Crystal  Symmetry  Theory  Result
lithium thallium strontium bromide (LiTlSrBr₄)  P2₁/m  r²SCAN+rVV10  average partial charge on lithium by Bader partitioning 0.88 e; average partial charge on thallium by Bader partitioning 0.72 e; average partial charge on strontium by Bader partitioning 1.60 e; average partial charge on bromine by Bader partitioning -0.80 e
CrMn2SbN  P4/mmm  r2SCAN  average partial charge on chromium by Bader partitioning 0.95 e; average partial charge on manganese by Bader partitioning 0.93 e; average partial charge on antimony by Bader partitioning -1.09 e; average partial charge on nitrogen by Bader partitioning -1.72 e